compound & symmetry & method & result \\
\hline
In2Cu2Sb & P-3m1 & MACE-MPA-0 (machine-learned potential) & shear modulus (Hill average) 9.62 GPa; Young's modulus (Hill average) 27.24 GPa; elastic constant C11 66.60 GPa; elastic constant C12 49.07 GPa; elastic constant C13 47.00 GPa; elastic constant C33 66.12 GPa \\
Si3Ge2Sn & Cm & PET-OMat-S (machine-learned potential) & shear modulus (Hill average) 43.12 GPa; Young's modulus (Hill average) 105.9 GPa; Poisson's ratio (Hill average) 0.228; Vickers hardness (empirical estimate) 6.511 GPa; longitudinal speed of sound in a polycrystal 5.487 km/s; transverse speed of sound in a polycrystal 3.256 km/s \\